First-principles data

r2SCAN+U gives ZnNi2F6 (space group P42/mnm) a net magnetic moment μ of 0.00 μB per atom.
r2SCAN gives Fe3Rh4Ge (space group P4/mmm) (remark: the magnetic order is undecided) a net magnetic moment μ of 0.49 μB per atom.
TASK gives Cu1 Mn1 S2 (space group P63/mmc) (lattice parameters set to CuCoS2 values) a net magnetic moment μ of 1.00 μB per atom.
RS-DDH gives MnC18N5H16O4 (space group P-1) a net magnetic moment μ of 0.09 μB per atom.
r2SCAN gives Cs5BiMo4O16 (space group C2/c) a net magnetic moment μ of 0.00 μB per atom.
r2SCAN gives Hf1 Pd1 (space group Pnma) a net magnetic moment μ of 0.00 μB per atom.
r2SCAN predicts that La2MnPt3Sb4 (space group P-4m2) has a net magnetic moment μ of 0.00 μB per atom.
r2SCAN gives Au1 Pd1 Pt2 (space group P4/mmm) (remark: the magnetic order is undecided) a net magnetic moment μ of 0.20 μB per atom.
OFR2 gives Al1 Cu3 Ni1 (space group R3m) a net magnetic moment μ of 0.03 μB per atom.
r2SCAN+rVV10 gives Ge1 Ir1 (space group Pnma) a net magnetic moment μ of 0.00 μB per atom.
r2SCAN predicts that Al2 Ru2 Zn1 (space group I4mm) (remark: the magnetic order is undecided) has a net magnetic moment μ of 0.09 μB per atom.
r2SCAN+rVV10 predicts that Mn6 Po4 Si1 (space group I4/mmm) has a net magnetic moment μ of 0.00 μB per atom.
r2SCAN gives B1 Co3 La1 Si1 (space group P6/mmm) a net magnetic moment μ of 0.00 μB per atom.
r2SCAN+U gives kröhnkite-type Na2Fe(SO4)2·2H2O a net magnetic moment μ of 0.00 μB per atom.
r2SCAN gives Cu1 Pd6 V1 (space group P4/mmm) a net magnetic moment μ of 0.00 μB per atom.
r2SCAN gives Ir2 Si2 Th1 (space group P4/nmm) a net magnetic moment μ of 0.00 μB per atom.
r2SCAN predicts that Co7 Si4 Ti4 (space group P-43m) has a net magnetic moment μ of 0.34 μB per atom.
PBEsol predicts that Co1 Mo1 Ru2(11-20) (space group P-6m2) (film 8.1 angstroms in thickness) has a net magnetic moment μ of 0.48 μB per atom.
r2SCAN+U predicts that Li2ZnFe(PO4)2 (space group P21/m) has a net magnetic moment μ of 0.00 μB per atom.
r2SCAN predicts that Al4 Co5 Nb1 (space group P4/mmm) has a net magnetic moment μ of 0.00 μB per atom.
r2SCAN predicts that La4GaSi3 (space group Pmm2) has a net magnetic moment μ of 0.00 μB per atom.
r2SCAN gives Ca7 Nb8 O32 Ra1 (space group P1) a net magnetic moment μ of 0.00 μB per atom.
r2SCAN predicts that Ag1 La4 Pt3 (space group Pmm2) has a net magnetic moment μ of 0.00 μB per atom.
r2SCAN+D4 predicts that antimony telluroiodide (space group P3m1) has a net magnetic moment μ of 0.00 μB per atom.
r2SCAN predicts that La3 Si5 Y2 (space group Cmcm) (remark: the magnetic order is undecided) has a net magnetic moment μ of 0.08 μB per atom.
HSE06 gives B1 Li1 S4 Zn2 (space group Pmc21) a net magnetic moment μ of 0.00 μB per atom.
r2SCAN gives Ba9 O24 Sb2 V4 (space group P-3m1) a net magnetic moment μ of 0.00 μB per atom.
r2SCAN gives C2 Li1 Mg1 O3 Ta1 Ti2 (space group P21/m) a net magnetic moment μ of 0.00 μB per atom.
LDA gives Al1 Mn1 Ni1 Pt1 (space group F-43m) (pressure: 4 GPa) a net magnetic moment μ of 0.99 μB per atom.
r2SCAN+rVV10 gives Br2 Gd2 Ge1 (space group P-3m1) a net magnetic moment μ of 0.00 μB per atom.
r2SCAN gives As4 Mn5 (space group Cmc21) a net magnetic moment μ of 0.41 μB per atom.
r2SCAN+U gives Nb2 O6 Sr1 Ti2 (space group P4/mmm) a net magnetic moment μ of 0.00 μB per atom.